Hartree-Fock gives tetragonal GaZn2CuTe4 (space group I-42m) a lowest zone-centre optic mode frequency (negative when imaginary) of 59.59 cm-1.

HSE gives In2Ga2AlAs5 (space group I-4m2) (+1.6% biaxial strain in the (001) plane) a lowest zone-centre optic mode frequency (negative when imaginary) of 51.48 cm-1.

rVV10 gives monoclinic palladium diselenide (space group P21/c) ((001) plane strained biaxially by -2%) a lowest zone-centre optic mode frequency (negative when imaginary) of 69.08 cm-1.

rev-vdW-DF2 predicts that triclinic AuTeH (space group P-1) has a lowest zone-centre optic mode frequency (negative when imaginary) of 38.19 cm-1.

GGA-PBEsol gives orthorhombic CoTi5 (space group Cmmm) a lowest zone-centre optic mode frequency (negative when imaginary) of 89.54 cm-1.

PET-OMAD-S (machine-learned potential) gives monoclinic SbTe5 (space group P2/m) ((001) plane strained biaxially by +2%) a lowest zone-centre optic mode frequency (negative when imaginary) of 19.21 cm-1.

HSE gives Ag2CO3 (space group P21/m) (+1.5% biaxial strain in the (010) plane) a lowest zone-centre optic mode frequency (negative when imaginary) of 14.35 cm-1.

GGA-PBEsol gives CoCu5 (space group Cmmm) (on the lattice of PdCu5) a lowest zone-centre optic mode frequency (negative when imaginary) of 142.4 cm-1.

PET-MAD-S 1.6+D3(BJ) (machine-learned potential) predicts that monoclinic GaIn3N2As2 (space group Cm) (+1% (010) biaxial strain, out-of-plane dimension fixed) has a lowest zone-centre optic mode frequency (negative when imaginary) of 55.66 cm-1.

rVV10 gives trigonal Nb2OSe3 (space group P3m1) a lowest zone-centre optic mode frequency (negative when imaginary) of -493.6 cm-1.

r2SCAN+D3(BJ) gives rhombohedral tantalum(IV) sulfide (space group R-3m) (-2.4% (0001) biaxial strain, out-of-plane dimension fixed) a lowest zone-centre optic mode frequency (negative when imaginary) of 236.3 cm-1.

r²SCAN predicts that monoclinic Y4PAsBi2 (space group P2/m) (cell parameters taken from Sc4PAsBi2) has a lowest zone-centre optic mode frequency (negative when imaginary) of 73.97 cm-1.

r²SCAN gives Rb2HfCl2I4 (space group C2/m) (-0.5% uniaxial strain along [100]) a lowest zone-centre optic mode frequency (negative when imaginary) of 11.73 cm-1.

MACE-MPA-0 (machine-learned potential) predicts that triclinic InTlBa2Br5Cl (space group P1) has a lowest zone-centre optic mode frequency (negative when imaginary) of 28.15 cm-1.

GGA-PBEsol predicts that tetragonal Al4CuPt2 (space group P4/mmm) has a lowest zone-centre optic mode frequency (negative when imaginary) of 86.43 cm-1, a phonon resistivity ρph perpendicular to c at room temperature of 8.727 micro-ohm cm, a ρph(300 K) along c of 10.65 micro-ohm cm, an electron-phonon coupling strength λ of 0.423 and an electron mean free path at room temperature of 12.15 nm.

SG4 predicts that Ca6Ge2O (space group Fm-3m) (on the lattice of Ca6Sn2O) has a lowest zone-centre optic mode frequency (negative when imaginary) of -69.71 cm-1.

HSE12s gives tetragonal AgTi2 (space group I4/mmm) (-0.5% [001] uniaxial strain) a lowest zone-centre optic mode frequency (negative when imaginary) of 130.1 cm-1.

HSE predicts that Mg2Zn3S3Te2 (space group R3m) (-1% uniaxial strain along [1-100]) has a lowest zone-centre optic mode frequency (negative when imaginary) of 29.55 cm-1.

HSEsol predicts that tetragonal MgTl2F4 (space group I4/mmm) has a lowest zone-centre optic mode frequency (negative when imaginary) of 34.77 cm-1.

GGA-PBEsol gives Hf3Zr2CN4 (space group I4mm) a lowest zone-centre optic mode frequency (negative when imaginary) of 94.08 cm-1.

r²SCAN gives AsNO (space group P32) a lowest zone-centre optic mode frequency (negative when imaginary) of 139.8 cm-1, a mean κ_lat (T = 300 K) of 11.56 W/m-K, an in-plane (⊥ c) lattice thermal conductivity at room temperature of 8.758 W/m-K, a c-axis κ_lat at room temperature of 17.16 W/m-K and a κl,avg (300 K, no isotope scattering) of 11.56 W/m-K.

PET-OMat-S (machine-learned potential) gives FeNi2Te4 (space group C2/m) (at 2.5 GPa) a lowest zone-centre optic mode frequency (negative when imaginary) of 53.42 cm-1.

r²SCAN gives tetragonal RuCr4 (space group I4/m) ((001) plane strained biaxially by +2%) a lowest zone-centre optic mode frequency (negative when imaginary) of 161.9 cm-1.

PET-OMat-S (machine-learned potential) gives cubic AuWZr2 (space group Fm-3m) a lowest zone-centre optic mode frequency (negative when imaginary) of 112.3 cm-1.

r2SCAN+D3(BJ)-ATM gives K3Mg2F7 (space group I4/mmm) a lowest zone-centre optic mode frequency (negative when imaginary) of 81.13 cm-1, a one-third of the trace of the high-frequency dielectric tensor of 1.993, a zero-frequency electronic refractive index (directional average) of 1.412 and an optical anisotropy Δn (ne − no) of -0.002.

r²SCAN gives trigonal InSrNaF6 (space group P312) (P = 7.5 GPa) a lowest zone-centre optic mode frequency (negative when imaginary) of -73.01 cm-1, a one-third of the trace of the high-frequency dielectric tensor of 2.098, a zero-frequency electronic refractive index (directional average) of 1.448 and an optical anisotropy Δn (ne − no) of -0.018.

PET-OMat-S (machine-learned potential) gives Cd3In3Bi3SeS2 (space group Cm) a lowest zone-centre optic mode frequency (negative when imaginary) of 26.37 cm-1.

GGA-PBEsol predicts that tetragonal InV2 (space group I4/mmm) (-3% (001) biaxial strain, out-of-plane dimension fixed) has a lowest zone-centre optic mode frequency (negative when imaginary) of 178.9 cm-1.

HSE predicts that BaPt2Sn2 (space group I4/mmm) has a lowest zone-centre optic mode frequency (negative when imaginary) of -52.22 cm-1.

GGA-PBEsol gives 3R-CuLaO2 ((0001) plane strained biaxially by +2.4%) a lowest zone-centre optic mode frequency (negative when imaginary) of 110.4 cm-1.

GGA-PBEsol predicts that orthorhombic AuAgO2 (space group Cmcm) (remark: doubtful: it relaxed to a cell whose proportions differ from the given one's by over 8%) has a lowest zone-centre optic mode frequency (negative when imaginary) of 25.03 cm-1.

GGA-PBEsol gives RbCd2BO3Br2 (space group R32) (on the lattice of RbZn2BO3Br2) a lowest zone-centre optic mode frequency (negative when imaginary) of -63.69 cm-1, a one-third of the trace of the high-frequency dielectric tensor of 2.922, a zero-frequency electronic refractive index (directional average) of 1.709 and an optical anisotropy Δn (ne − no) of 0.065.